DFT results

1. Co6Fe3AlIn2 (Immm): r2SCAN+rVV10 cell volume (24 atoms) 297.5 Å³
2. zinc-blende InN: LAK cell volume (8 atoms) 130.0 Å³
3. BaPb(OH)$_{4}$ (P2, No. 3): r2SCAN+rVV10 cell volume 130.1 Å³, number of atoms in the cell 10, volume per atom 13.01 Å³
4. MgPtCuAl (F$\bar{4}$3m, No. 216): DFT-r2SCAN cell volume (16 atoms) 229.8 Å³
5. Ba$_{3}$Sc$_{4}$O$_{9}$ (R$\bar{3}$m, No. 166): DFT-PBEsol cell volume (hexagonal axes, 48 atoms) 679.9 Å³, volume per atom 14.16 Å³
6. CsMg$_{4}$As$_{3}$ (P4/mmm, No. 123): TM cell volume 209.0 Å³, number of atoms in the cell 8
7. RuNiPtAl (F$\bar{4}$3m, No. 216): DFT-r2SCAN cell volume (Z = 4) 216.5 Å³
8. (C$_{2}$H$_{4}$O)$_{2}$(Cl$_{2}$) (P$\bar{1}$, No. 2): r2SCAN+D4 cell volume 190.1 Å³, number of formula units Z 1
9. Ag3CuPd2Sn2 (Amm2): DFT-PBEsol cell volume 265.0 Å³, number of formula units Z 2, volume per atom 16.56 Å³
10. D022 NbPd$_{3}$: PET-MAD-S 1.6 (machine-learned potential) cell volume (8 atoms) 122.4 Å³
11. YSc5In2N8 (R3m): SevenNet-l3i5+D3(BJ) (machine-learned potential) cell volume (hexagonal axes, Z = 3) 576.9 Å³
12. AlC$_{4}$N$_{2}$H$_{4}$Br$_{3}$ (C2/c, No. 15): r2SCAN+D4 cell volume (Z = 4) 859.6 Å³